DFT-HSE06 predicts that a defect pair of substitutional In on the Sn site and H in an interstitial position in tetragonal rutile tin dioxide has a total magnetic moment in charge state +1 of 1 μB and a total magnetic moment in charge state 0 of 0 μB.

DFT-HSE06 gives Be on Ga's site next to a vacancy of Ga in wurtzite GaN (P63mc) (remark: Be_Ga–v_Ga(0) can rearrange into a lower defect; Be_Ga–v_Ga can rearrange into a lower defect; another spin is within 0.1 eV) a total magnetic moment in charge state 0 of 0 μB.

DFT-HSE06 gives Ga on Si's site next to interstitial F in zinc-blende SiGe (F-43m) (an ordered alloy) (remark: Ga_Si–F_i can rearrange into a lower defect) a total magnetic moment in charge state -2 of 0 μB.

DFT-HSE06 predicts that a defect pair of substitutional Ca on the Ga site and H in an interstitial position in β-gallium(III) oxide (C2/m) has a total magnetic moment in charge state +1 of 1 μB and a total magnetic moment in charge state 0 of 0 μB.

DFT-HSE06 gives a defect pair of substitutional Mg on the Si site and a Si antisite on the C site in 4H-silicon carbide a total magnetic moment in charge state +3 of 1 μB, a total magnetic moment in charge state 0 of 0 μB, a total magnetic moment in charge state -1 of 1 μB and a total magnetic moment in charge state -2 of 0 μB.

DFT-HSE06 predicts that a defect pair of substitutional Hf on the Si site and interstitial O in quartz (silica) (P3₂21) has a total magnetic moment in charge state +2 of 2 μB, a total magnetic moment in charge state 0 of 0 μB, a total magnetic moment in charge state -1 of 1 μB and a total magnetic moment in charge state -2 of 0 μB.

DFT-HSE06 predicts that P on Ge's site next to a vacancy of O in α-quartz GeO2 (P3121) has a total magnetic moment in charge state +1 of 0 μB and a total magnetic moment in charge state -1 of 0 μB.

DFT-HSE06 predicts that the B–vacancy pair in diamond-cubic germanium (Fd3̄m) has a total magnetic moment in charge state 0 of 1 μB, a total magnetic moment in charge state -2 of 1 μB and a total magnetic moment in charge state -3 of 0 μB.